Computed values

Task: estimate the PET-MAD-S 1.6 (machine-learned potential) result for In (Im-3m).
Answer: unit-cell volume (2 atoms) 52.85 Å³

Q: What does r²SCAN give for SnMg<sub>4</sub>B<sub>2</sub> (Cm, monoclinic)?
A: The unit-cell volume (Z = 16) is 1869 Å³.

Q: What does HISS give for LaCuGa3 (Fmm2)?
A: The unit-cell volume is 381.5 Å³ and the number of formula units Z is 4.

Task: estimate the r²SCAN result for Ni<sub>4</sub>Y<sub>2</sub>GeSi<sub>3</sub> (P-4m2, tetragonal).
Answer: unit-cell volume 149.3 Å³ and number of formula units Z 1

Task: estimate the MS0 result for Ni<sub>2</sub>TiLaGe<sub>2</sub> (P-3m1, trigonal).
Answer: unit-cell volume 102.2 Å³, number of formula units Z 1 and volume per atom 17.04 Å³

Q: What does HSE06 give for PdBa<sub>2</sub> (I4/mmm, tetragonal)?
A: The unit-cell volume is 245.6 Å³, the number of atoms in the cell is 6 and the volume per atom is 40.93 Å³.

Task: estimate the GGA-PBEsol result for CaMn2As2 (P-3m1) (remark: not the ground state).
Answer: unit-cell volume (5 atoms) 90.69 Å³

Task: estimate the LDA result for ordered SnSe<sub>0.25</sub>S<sub>0.25</sub>Te<sub>0.5</sub> (Pm, monoclinic).
Answer: unit-cell volume 218.4 Å³, number of atoms in the cell 8 and volume per atom 27.30 Å³

Task: estimate the r²SCAN result for Ba<sub>3</sub>P<sub>3</sub>O<sub>10</sub>Cl (Pca2<sub>1</sub>, orthorhombic).
Answer: unit-cell volume 1136 Å³ and number of formula units Z 4

Task: estimate the r²SCAN+rVV10 result for Tl2Sr2US6 (C2/m).
Answer: unit-cell volume 648.3 Å³, number of atoms in the cell 22 and volume per atom 29.47 Å³

Q: What does MS-B86bl give for Ta7In (Fm-3m)?
A: The unit-cell volume is 586.9 Å³, the number of atoms in the cell is 32 and the volume per atom is 18.34 Å³.

Q: What does MS2 give for RbPb2Cl5 (P21/c)?
A: The unit-cell volume (Z = 4) is 907.8 Å³.

Task: estimate the r²SCAN+rVV10 result for InAu<sub>2</sub>YSe<sub>5</sub> (P-1, triclinic).
Answer: unit-cell volume (Z = 6) 1484 Å³

Task: estimate the PBE0 result for tetragonal YOF (P4/nmm).
Answer: unit-cell volume (6 atoms) 80.04 Å³

Q: What does LDA give for Au<sub>3</sub>Pt<sub>4</sub> (R3m, rhombohedral)?
A: The unit-cell volume (hexagonal axes, 21 atoms) is 327.1 Å³.

Q: What does PET-OMat-S (machine-learned potential) give for NiPtSi<sub>4</sub> (R-3m, rhombohedral)?
A: The unit-cell volume (hexagonal axes, 18 atoms) is 269.1 Å³ and the volume per atom is 14.95 Å³.